When Fr1 O6 Os2 (Fd-3m, #227) is calculated with r²SCAN, the absolute local spin moment on Os including SOC is 0.58 μ_B.
We ran r²SCAN on O6 Pm1 Se2 Tl1 (C2/c, #15) and found that its energy separation between the two highest valence bands is 0.00 eV.
When N1 S5 Y6 (C2/m, #12) is calculated with r²SCAN, the visible light transmittance of a 10 nm film is 73 %, the spectral extent of optical hyperbolicity is 0.00 eV and the interband ε2 averaged over 800–2500 nm is 25.
We ran r²SCAN+rVV10 on Cl8 Li1 Na1 Y2 (Cmmm, #65) and found that its Y 4d PDOS per atom integrated over occupied states is 1.6, its Cl 3p PDOS per atom integrated over occupied states is 5.5 and its chlorine 3p band centre (filled states only, valence band top at zero) is -1.44 eV.
When Co1 Pd2 Te6 (C2/m, #12) is calculated with r²SCAN+rVV10, the Re(ε) at 633 nm is -9.1 and the imaginary relative permittivity (2nk) at 633 nm is 24.
We ran PBEsol+DMFT at 600 K with a fixed double counting on Fe5 Sb4 (Imm2, #44) and found that its magnetic-ion contribution to the states at the poorer edge of the DMFT gap (0 if there is no gap or a wide band sets it) is 0.00 %.
We ran r²SCAN+rVV10 on Eu2 In2 N1 Sr2 (I41/amd, #141) and found that its density is 6.16 g/cm3, its decomposition energy ΔEd (compound minus competing phases) is 36 meV/atom, its cohesive energy (E_coh) is 3.40 eV/atom and its Fermi-level density of states is 1.04 per eV per atom.
When monoclinic iron germanide is calculated with r²SCAN, the ΔHf is 0.03 eV/atom.
We ran PBEsol+DMFT on VInF3 (Pm-3m) (-3% biaxial strain in the (111) plane, other dimensions held) and found that its largest persistent d-electron local moment in the paramagnet is 2.950 μ_B and its maximum short-time (τ = 0) d-shell moment is 2.990 μ_B.
When SrPdSn2Ge (I4mm) is calculated with r²SCAN, the Re(ε) at 633 nm is 4.1 and the imaginary relative permittivity (2nk) at 633 nm is 23.
We ran r²SCAN+rVV10 on Pmc21 AlGaN2(010) on Fm-3m ZrN(100) (remark: an idealized interface; this method failed its lab check) and found that its inverse interface capacitance (electronic response only) is -1.1 m²/F and its added EOT (electronic response only) is -0.4 angstrom.
When C19H15NO2S (P-1, #2) is calculated with r²SCAN+rVV10, the minimum C–H interatomic distance is 1.08 angstrom, the nearest-neighbour spacing d(C–C) is 1.36 angstrom, the minimum C–N interatomic distance is 1.41 angstrom and the minimum O–S interatomic distance is 1.44 angstrom.
When n-type conduction in Cu1 Ga1 Hg2 S4 (I-4, #82) is calculated with HSE06 + spin-orbit coupling, the peak relaxation-time-normalized power factor at 300 K is 1.3 ×10¹⁰ W/(m K² s), the peak relaxation-time-normalized power factor at 600 K is 3.6 ×10¹⁰ W/(m K² s) and the peak relaxation-time-normalized power factor at 900 K is 6.6 ×10¹⁰ W/(m K² s).
When Al1 Cu5 P1 (P4/mmm, #123) is calculated with r²SCAN, the Im ε_inter at ħω = 0.5 eV is 33, the Im ε_inter at ħω = 0.75 eV is 37, the Im ε_inter at ħω = 1 eV is 31, the Im ε_inter at ħω = 1.25 eV is 21, the Im ε_inter at ħω = 1.5 eV is 15 and the Im ε_inter at ħω = 2 eV is 14.
We ran r²SCAN+U on Cs4PbNp3O12 (Im-3m) and found that its theoretical VBM–CBM gap is 2.16 eV.
When Ti2PdAuAl2 (P-6m2) is calculated with r²SCAN, the mean combined spin moment of each Ti atom and the polarization it induces is 0.93 μ_B.
We ran the study of doping limits (r²SCAN, against HSE06's band edges) on Cu2ZnGeSe2S2 (Pmn21) and found that its depth of the n-type pinning level below the bottom of the conduction band is 0.734 eV and its Fermi-level limit for hole doping, measured upward from the top of the valence band is 0.13 eV.
We ran r²SCAN on Ti2CuGa (P4/mmm) and found that its colour parameter L* is 76, its a* (CIELAB colour) is -3, its yellowness (b*) is 1 and its colour coordinate C* (CIELAB) is 3.
We ran r²SCAN on Ca2 Pt1 Ru1 Sn4 (Amm2, #38) and found that its bulk modulus is 78 GPa.
When HfNiSi (I4/mmm) is calculated with r²SCAN, the density is 10.04 g/cm3, the mean nearest-neighbour distance is 2.472 angstrom, the length of lattice vector a is 3.699 angstrom, the c lattice constant is 12.83 angstrom and the average Hf-site bond length (9 nearest neighbors) is 2.786 angstrom.
When Sr2Ca3O5 (R-3m) is calculated with r²SCAN, the theoretical minimum direct band gap is 4.18 eV.
We ran optB88-vdW on calcium carbide-III (C2/m, #12) and found that its wavenumber of the lowest-lying optical phonon at the Brillouin zone centre (negative if imaginary) is 88.08 cm^-1.
When Mo3 Rh6 V1 (P21/m, #11) is calculated with r²SCAN, the V/N is 14.1 Å^3/atom.
When Ge1 Mg4 O8 Zn2 (I4/mmm, #139) is calculated with LDA, the V/N is 9.9 Å^3/atom.